Simulation summary

LaScO3(100) [Pnma]/BaTiO3(010) [Amm2] by r2SCAN+rVV10 with HSE06 band edges => valence band offset ΔEv (positive if lower in the substrate) -0.07 eV, conduction band offset ΔEc (positive if lower in the substrate) 2.26 eV
orthorhombic CrRhIr2 (space group Amm2) by r2SCAN => μ_0M_s 0.12 T, spin polarization at the Fermi level 27 %
CaPbGeBr6 (space group P-31c) by r2SCAN+rVV10 => calculated bandgap 2.56 eV
zincite (ZnO), Cu incorporated on the Zn sublattice adjacent to Si incorporated on the Zn sublattice by PBE0 => (+2/+1) double donor level above the valence band 2.16 eV
monoclinic NiIr2Ge4 (space group C2/m) by r2SCAN => ρλ product along the least favorable axis 34.9 ×10⁻¹⁶ Ω m²
CdZn5Se6 (space group P-4m2) by r2SCAN => mean atomic volume 23.7 Å³ per atom
tetragonal Hf2TiPt4Sb4 (space group I-42m), holes in the valence band by r2SCAN + spin-orbit coupling (remark: The undoped crystal's own electrons and holes change the coefficient by 10 μV/K or more up to 10¹⁸ per cm³ at 900 K, and the second set's often at heavier doping and lower temperature too. Those values hang on the gap, and on giving electrons and holes the same relaxation time. HSE06 gives these bands a gap of 1.19 eV) => maximum power factor divided by relaxation time at 300 K 14 ×10¹⁰ W/(m K² s), maximum power factor divided by relaxation time at 600 K 33 ×10¹⁰ W/(m K² s), maximum power factor divided by relaxation time at 900 K 47 ×10¹⁰ W/(m K² s)
triclinic C6H3I2NSe3 (space group P-1), uniaxial strain ε = +3% along [010] by HSE06+D3 => mean atomic volume 19.8 Å³ per atom
orthorhombic CrFeB2 (space group Pmc2_1) by r2SCAN => Cr-site Vzz -1.36 ×10²¹ V/m², electric field gradient asymmetry η at the chromium nucleus 0.74, Cr quadrupolar coupling constant CQ (absolute value) 4.95 MHz, frequency of the uppermost Cr NQR line 2.69 MHz, Fe-site Vzz 2.43 ×10²¹ V/m², electric field gradient asymmetry η at the iron nucleus 0.30
tetragonal ZrNbZn6 (space group P4/mmm), Mg incorporated on the Zn sublattice (next to 4 Nb and 8 Zn), 1 out of 24 by PBEsol => ΔE_sub 0.44 eV
tetragonal CuBe2AlTe4 (space group I-4), (110)-oriented surface by r2SCAN+rVV10 => E_surf 0.63 J/m²
monoclinic KSrMnCl5 (space group C2/c) by r2SCAN+U+rVV10 => hull distance 91 meV/atom, ρ 2.39 g/cc
orthorhombic BaCaMgTe3 (space group Cmcm) by r2SCAN+rVV10 (remark: elastically unstable) => ρ 4.74 g/cc
LuNiSn4 (space group Cmmm) by r2SCAN => mean atomic volume 22.6 Å³ per atom
tetragonal Ag2MgGeSe4 (space group I-4) by r2SCAN and r2SCAN+rVV10 => optical dielectric constant 7.14, ε_ionic 2.57, index of refraction (n) 2.67, birefringence 0.028, reflectivity below the band gap 0.207, electronic polarisability 32.6 Å³ per formula unit
HoMo2SbO9 (space group C2/c) by r2SCAN shifted to the HSE06 gap (remark: 4f levels left out) => direct optical absorption onset E_onset at 1 μm⁻¹ 4.33 eV, calculated absorption threshold measured from the band-gap energy 0.12 eV, direct optical absorption onset E_onset at 10 μm⁻¹ 4.56 eV, linear absorption coefficient (direct transitions, 589 nm) 0.00 per μm, photovoltaic efficiency limit of a 0.5 μm film from direct optical transitions 0.0 %